1. glassy hafnium silicon aluminum oxynitride (Hf<sub>0.6</sub>Si<sub>0.29</sub>Al<sub>0.11</sub>O<sub>1.013</sub>N<sub>0.621</sub>): r2SCAN (remark: a learned potential made the glass) static dielectric constant 15.577
2. GdBi<sub>2</sub>O<sub>4</sub>Cl (No. 123), (001) surface, top layer a half-occupied layer of Cl, then Bi: r2SCAN outer atoms move out from slab middle (Cl) -0.34 Å
3. glassy As<sub>0.47</sub>Se<sub>0.4</sub>Ge<sub>0.13</sub>: r²SCAN+rVV10 (remark: a learned potential made the glass) density 4.48 g/cm³
4. rock-salt NiO, (001) in-plane biaxial strain of +0.8%: SevenNet-0 (machine-learned potential) (remark: not the ground state) energy relative to the unstrained cell 1.006 meV/atom, mean in-plane stress, positive in tension 2.134 GPa
5. BaAgAsSe<sub>3</sub> (No. 12): r²SCAN and r²SCAN+rVV10 (remark: has imaginary modes) electronic permittivity 7.67, refractive index 2.77, birefringence 0.263, reflectance below the gap 0.220, electronic polarisability 27.6 Å³ per formula unit, highest polar longitudinal frequency 286 cm-1
6. BaAg(SeO<sub>3</sub>)<sub>2</sub> (No. 15): r2SCAN formation energy -1.31 eV per atom
7. MgMn<sub>2</sub>(PO<sub>4</sub>)<sub>2</sub> (No. 38): r²SCAN+U field gradient Vzz (Mg) -2.96 ×10²¹ V/m², field gradient's asymmetry (Mg) 0.44, quadrupole coupling size (Mg) 14.3 MHz, highest NQR line (Mg) 4.13 MHz, field gradient Vzz (Mn) -3.38 ×10²¹ V/m², field gradient's asymmetry (Mn) 0.63
8. AgSn<sub>2</sub>GeSe<sub>4</sub> (No. 10): r2SCAN colour CIELAB (L*) 79, colour CIELAB (a*) -1, colour CIELAB (b*) 3, colour CIELAB (C*) 3
9. ScRuRh2B (P4/mmm): PBEsol bulk modulus 223 GPa
10. HfRhIrPt (Pmmm): r2SCAN permittivity at 633 nm (ε1) 3.1, permittivity at 633 nm (ε2) 19
11. PbPdBr6 (C2/c): r2SCAN density 5.39 g/cm³, energy above competing phases 19 meV/atom, cohesive energy 2.45 eV/atom
12. Au<sub>2</sub>HfTe<sub>3</sub> (No. 12), electron transport: r²SCAN+SOC (remark: The undoped crystal's own electrons and holes change the coefficient by 10 μV/K or more up to 10¹⁹ per cm³ at 600 K and up to 10²⁰ at 900 K, and the second set's often at heavier doping and lower temperature too. Those values hang on the gap, and on giving electrons and holes the same relaxation time. r2SCAN usually makes a gap too narrow. HSE06 gives these bands a gap of 0.71 eV) Seebeck coefficient at 300 K (doping 1e+18 per cm³) -573 μV/K, Seebeck coefficient at 300 K (doping 1e+19 per cm³) -377 μV/K, Seebeck coefficient at 300 K (doping 1e+20 per cm³) -195 μV/K, Seebeck coefficient at 300 K (doping 1e+21 per cm³) -55 μV/K